formula & symmetry & method & result \\
\hline
AuBaY & P4/nmm & DFT-r2SCAN & principal EFG component V$_{zz}$ at the Ba site -6.12 ×10²¹ V/m²; quadrupole asymmetry parameter for barium 0.00; absolute value of the nuclear quadrupole coupling constant of barium 34.9 MHz; max. NQR freq. (Ba) 17.5 MHz; principal EFG component V$_{zz}$ at the Y site 4.08 ×10²¹ V/m²; quadrupole asymmetry parameter for yttrium 0.00 \\
Hf$_3$Zn & Pm$\bar{3}$m & DFT-r2SCAN & principal EFG component V$_{zz}$ at the Hf site 1.53 ×10²¹ V/m²; quadrupole asymmetry parameter for hafnium 0.00; absolute value of the nuclear quadrupole coupling constant of hafnium 125 MHz; max. NQR freq. (Hf) 26.7 MHz; principal EFG component V$_{zz}$ at the Zn site 0.00 ×10²¹ V/m² \\
In4GeSb2Te & I-42m & r2SCAN+rVV10 & principal EFG component V$_{zz}$ at the In site 15.1 ×10²¹ V/m²; quadrupole asymmetry parameter for indium 0.72; absolute value of the nuclear quadrupole coupling constant of indium 283 MHz; max. NQR freq. (In) 45.1 MHz; principal EFG component V$_{zz}$ at the Ge site -1.04 ×10²¹ V/m²; quadrupole asymmetry parameter for germanium 0.00 \\
HoO$_6$ReSr$_2$ & Fm$\bar{3}$m & DFT-r2SCAN & principal EFG component V$_{zz}$ at the Sr site 0.02 ×10²¹ V/m²; principal EFG component V$_{zz}$ at the O site 1.22 ×10²¹ V/m²; quadrupole asymmetry parameter for oxygen 0.00; absolute value of the nuclear quadrupole coupling constant of oxygen 0.752 MHz; max. NQR freq. (O) 0.226 MHz \\
PdSr$_3$Zn$_2$ & Pnma & DFT-r2SCAN & principal EFG component V$_{zz}$ at the Pd site 5.10 ×10²¹ V/m²; quadrupole asymmetry parameter for palladium 0.37; absolute value of the nuclear quadrupole coupling constant of palladium 81.4 MHz; max. NQR freq. (Pd) 23.8 MHz \\
Mg2AgAl2 & C2/m & DFT-r2SCAN & principal EFG component V$_{zz}$ at the Mg site 0.94 ×10²¹ V/m²; quadrupole asymmetry parameter for magnesium 0.61; absolute value of the nuclear quadrupole coupling constant of magnesium 4.51 MHz; max. NQR freq. (Mg) 1.27 MHz; principal EFG component V$_{zz}$ at the Ag site -5.38 ×10²¹ V/m²; quadrupole asymmetry parameter for silver 0.27 \\
Al$_3$Cs$_2$F$_{12}$Na & R$\bar{3}$m & DFT-r2SCAN & principal EFG component V$_{zz}$ at the Cs site -1.22 ×10²¹ V/m²; quadrupole asymmetry parameter for cesium 0.00; absolute value of the nuclear quadrupole coupling constant of cesium 0.101 MHz; max. NQR freq. (Cs) 0.022 MHz; principal EFG component V$_{zz}$ at the Na site 0.087 ×10²¹ V/m²; quadrupole asymmetry parameter for sodium 0.00 \\
CoCr$_2$Ir$_8$ & C2/m & DFT-r2SCAN & principal EFG component V$_{zz}$ at the Cr site -0.86 ×10²¹ V/m²; quadrupole asymmetry parameter for chromium 0.49; absolute value of the nuclear quadrupole coupling constant of chromium 3.12 MHz; max. NQR freq. (Cr) 1.62 MHz; principal EFG component V$_{zz}$ at the Co site 4.15 ×10²¹ V/m² \\
potassium cobalt formate (KCo(HCO$_2$)$_3$) & C2/c & r2SCAN+U & principal EFG component V$_{zz}$ at the K site 2.83 ×10²¹ V/m²; quadrupole asymmetry parameter for potassium 0.05; absolute value of the nuclear quadrupole coupling constant of potassium 4.13 MHz; max. NQR freq. (K) 2.07 MHz; principal EFG component V$_{zz}$ at the Co site 10.1 ×10²¹ V/m²; quadrupole asymmetry parameter for cobalt 0.14 \\
CuMoPt$_2$ & Pmmm & DFT-r2SCAN & principal EFG component V$_{zz}$ at the Mo site -2.05 ×10²¹ V/m²; absolute value of the nuclear quadrupole coupling constant of molybdenum 1.09 MHz; max. NQR freq. (Mo) 0.327 MHz; principal EFG component V$_{zz}$ at the Cu site -1.33 ×10²¹ V/m²; quadrupole asymmetry parameter for copper 0.87 \\
Y2InSi2 & Pbam & DFT-r2SCAN & principal EFG component V$_{zz}$ at the In site -7.67 ×10²¹ V/m²; quadrupole asymmetry parameter for indium 0.38; absolute value of the nuclear quadrupole coupling constant of indium 143 MHz; max. NQR freq. (In) 23.6 MHz \\
C$_7$H$_6$N$_4$Zn & C2/c & r2SCAN+rVV10 & principal EFG component V$_{zz}$ at the Zn site -1.91 ×10²¹ V/m²; quadrupole asymmetry parameter for zinc 0.98; absolute value of the nuclear quadrupole coupling constant of zinc 5.64 MHz; max. NQR freq. (Zn) 1.50 MHz \\
Ag$_2$BaSe$_3$SiTe & P1 & r2SCAN+rVV10 & principal EFG component V$_{zz}$ at the Te site 36.6 ×10²¹ V/m²; quadrupole asymmetry parameter for tellurium 0.83 \\
Ni8BAs2 & C2/m & DFT-r2SCAN & principal EFG component V$_{zz}$ at the B site 0.82 ×10²¹ V/m²; quadrupole asymmetry parameter for boron 0.25; absolute value of the nuclear quadrupole coupling constant of boron 0.803 MHz; max. NQR freq. (B) 0.406 MHz; principal EFG component V$_{zz}$ at the As site 3.55 ×10²¹ V/m²; quadrupole asymmetry parameter for arsenic 0.47 \\
Cs2LiVS4 & Fddd & r2SCAN+rVV10 & principal EFG component V$_{zz}$ at the S site 1.37 ×10²¹ V/m²; quadrupole asymmetry parameter for sulfur 0.05; absolute value of the nuclear quadrupole coupling constant of sulfur 2.31 MHz; max. NQR freq. (S) 1.15 MHz \\
TaNb2C2 & Immm & DFT-r2SCAN & principal EFG component V$_{zz}$ at the Ta site 33.8 ×10²¹ V/m²; quadrupole asymmetry parameter for tantalum 0.04; absolute value of the nuclear quadrupole coupling constant of tantalum 2592 MHz; max. NQR freq. (Ta) 555 MHz; principal EFG component V$_{zz}$ at the Nb site -4.09 ×10²¹ V/m²; quadrupole asymmetry parameter for niobium 0.37 \\